WC-type MoP(0001) on a monoclinic MoO₂(010) substrate
functional: r²SCAN+rVV10
work of separation: 3.55 J/m²
shortest nearest-neighbour distance across the interface: 1.95 Å
contact potential difference: -1.90 eV

orthorhombic RuAs₂(101) on a tetragonal Bi₂OS₂(001) substrate
functional: r²SCAN+rVV10
work of separation: 0.98 J/m²
shortest nearest-neighbour distance across the interface: 2.34 Å

P63/mmc PtSn(10-10) on Fm-3m Cu(100), fit 3
functional: r²SCAN+rVV10
work of separation: 2.08 J/m²
shortest nearest-neighbour distance across the interface: 2.39 Å
contact potential difference: -0.0801 eV

cubic ScAl₃(100) on a rock-salt NdS(100) substrate
functional: r²SCAN+rVV10
work of separation: 1.99 J/m²
shortest nearest-neighbour distance across the interface: 2.64 Å
contact potential difference: 1.22 eV

fcc Al(100) on a tetragonal BiOI(001) substrate
functional: r²SCAN+rVV10
remark: this method failed a lab check: work of separation
work of separation: 0.265 J/m²

P63/mmc Ti2GaN(10-10) on Cmc21 MoP2(010)
functional: r²SCAN+rVV10
work of separation: 1.53 J/m²
shortest nearest-neighbour distance across the interface: 2.37 Å
contact potential difference: -0.90 eV

δ-NbN(100) on a L12 HfIr₃(100) substrate
functional: r²SCAN+rVV10
work of separation: 3.95 J/m²
shortest nearest-neighbour distance across the interface: 2.19 Å
contact potential difference: -1.87 eV

cubic Sc₂O₃(100) on an orthorhombic AlGaN₂(010) [wurtzite (10-10)] substrate
functional: r²SCAN+rVV10
work of separation: 1.11 J/m²
shortest nearest-neighbour distance across the interface: 1.80 Å
interfacial dipole: -0.10 eV